Calculated properties

r²SCAN gives Sr2IrZn3Sn4 [P-4m2] an interband ε2 (3 eV) of 11 and an interband ε2 (5 eV) of 6.9.
r2SCAN+rVV10 predicts that triclinic C12H20Cl2PdS2 [No. 2] has a distance to the next valence band of 0.14 eV.
HSE06 predicts that tetragonal AgGaSiS4 [No. 82] has a theoretical band gap of 3.56 eV.
r2SCAN+rVV10 with HSE06 band edges gives Sr3SiO5(101) [P4/ncc] on Cs2PtCl6(111) [Fm-3m] a valence offset (film less substrate) of 1.49 eV and a conduction offset (film less substrate) of 3.94 eV.
r2SCAN + spin-orbit coupling gives n-type conduction in orthorhombic PbReO4Cl [No. 31] a highest power factor over relaxation time (300 K) of 12 ×10¹⁰ W/(m K² s), a highest power factor over relaxation time (600 K) of 16 ×10¹⁰ W/(m K² s) and a highest power factor over relaxation time (900 K) of 16 ×10¹⁰ W/(m K² s).
r2SCAN+rVV10 gives K2NaLuP2 [Ibam] a field gradient Vzz (K) of -0.74 ×10²¹ V/m², a field gradient's asymmetry (K) of 0.42, a quadrupole coupling size (K) of 1.08 MHz, a highest NQR line (K) of 0.557 MHz, a field gradient Vzz (Na) of 0.88 ×10²¹ V/m² and a field gradient's asymmetry (Na) of 0.98.
r²SCAN gives In4Te3 [Pnnm] a lattice thermal conductivity along a at 300 K by the Boltzmann equation in r2SCAN of 0.56 W/(m K), a lattice thermal conductivity along b at 300 K by the Boltzmann equation in r2SCAN of 0.37 W/(m K), a lattice thermal conductivity along c at 300 K by the Boltzmann equation in r2SCAN of 0.88 W/(m K), a free path beyond which half of the heat is carried at 300 K by the Boltzmann equation in r2SCAN of 24.4 nm, a mean lattice thermal conductivity with one isotope of each element at 300 K by the Boltzmann equation in r2SCAN of 0.61 W/(m K) and a share of the heat-carrying phonons' scattering that is by four-phonon collisions at 300 K by the Boltzmann equation in r2SCAN of 18.2 %.
r²SCAN predicts that ThAu2 [P6/mmm] has a phonon energy below which half of the resistivity at 77 K lies of 8.6 meV.
r2SCAN+rVV10 gives Cs2Nb3O5Cl7 [C2/c] a hole mass (along b) of 3.7 m_e and a hole mass (at 3° from c) of 5.7 m_e.
r2SCAN+U predicts that trigonal SrMnSbO6 [No. 149] has a bulk over shear modulus of 3.17, a longitudinal sound speed of 5.46 km/s, a transverse sound speed of 2.57 km/s, a mean sound speed of 2.90 km/s, a Debye temperature of 361 K and a minimum lattice thermal conductivity of 1.0 W/(m K).
r²SCAN gives Mg3ZnS4 [P-43m] a mean Bader charge (Mg) of 1.67 e, a mean Bader charge (Zn) of 0.98 e and a mean Bader charge (S) of -1.50 e.
r²SCAN predicts that hexagonal CaNi5 (21-31) [No. 191] (spin-restricted) has a surface energy of 1.98 J/m2.